Computed values

Fe2NiB in Pnma
functional: DFT-r2SCAN
cell volume V: 156.3 Å³
number of formula units Z: 4

CrFeRuSi in F-43m
functional: DFT-r2SCAN
cell volume V: 189.0 Å³
number of formula units Z: 4
volume per atom: 11.81 Å³

CaY5Bi6 in C2/m
functional: r²SCAN+rVV10
cell volume V: 756.0 Å³
number of atoms in the cell: 24

AgAuCuVTe4 in P222
functional: r²SCAN+SOC
cell volume V (8 atoms): 234.9 Å³

Pb2ZrSnO6 in Cm
functional: DFT-PBEsol
cell volume V (20 atoms): 282.5 Å³

InBN2 in R3m
functional: PET-OMAD-S (machine-learned potential)
cell volume V (hexagonal axes, 12 atoms): 125.7 Å³

ZnTe in F-43m
functional: vdW-DF3-opt2
cell volume V: 228.6 Å³
number of formula units Z: 4
volume per atom: 28.58 Å³

SiGe in P-3m1
functional: DFT-PBE
cell volume V: 87.79 Å³
number of atoms in the cell: 4

YSc3Te8 in C2
functional: PET-MAD-S 1.6 (machine-learned potential)
cell volume V: 677.8 Å³
number of atoms in the cell: 24
volume per atom: 28.24 Å³

Zn2V4O9 in P-1
functional: r²SCAN+U
cell volume V: 302.1 Å³
number of atoms in the cell: 30
volume per atom: 10.07 Å³

Cr3F8 in P2
functional: DFT-r2SCAN
cell volume V: 147.0 Å³
number of formula units Z: 1

Rh2SnAs in P21/c
functional: DFT-r2SCAN
cell volume V (16 atoms): 269.9 Å³

hexagonal La2O2S in P-3m1
functional: optB86b-vdW
cell volume V: 97.84 Å³
number of formula units Z: 1

ZrMo3 in Fm-3m
functional: SCAN
cell volume V: 267.2 Å³
number of atoms in the cell: 16

Ag2Pt5 in I4/mmm
functional: r²SCAN+SOC
cell volume V: 220.8 Å³
number of atoms in the cell: 14
volume per atom: 15.77 Å³

RbCuC2 in P4/mmm
functional: DFT-r2SCAN
cell volume V: 99.46 Å³
number of formula units Z: 1

Ti4TaNbRu6 in Amm2
functional: PET-OMAD-S (machine-learned potential)
cell volume V: 350.6 Å³
number of formula units Z: 2

MoTaO4 in P-421m
functional: vdW-DF2
cell volume V (12 atoms): 146.9 Å³

LaBiO4 in C2/c
functional: DFT-r2SCAN
cell volume V: 356.9 Å³
number of formula units Z: 4
volume per atom: 14.87 Å³

SnGe7As8Se8 in P2
functional: PET-OMat-S+D3(BJ) (machine-learned potential)
cell volume V: 616.5 Å³
number of formula units Z: 1

AsF5 in I4/m
functional: DFT (LDA)
remark: doubtful: it relaxed to a cell whose proportions differ from the given one's by over 8%
cell volume V (12 atoms): 135.9 Å³
volume per atom: 11.32 Å³

Pb2ZnS3 in Immm
functional: DFT-PBEsol
cell volume V: 267.3 Å³
number of atoms in the cell: 12

IrPdNi2Si2 in P4mm
functional: DFT-PBEsol
cell volume V: 73.41 Å³
number of formula units Z: 1

Sc2Fe3Ir in P63/mmc
functional: DFT-r2SCAN
cell volume V: 182.3 Å³
number of formula units Z: 2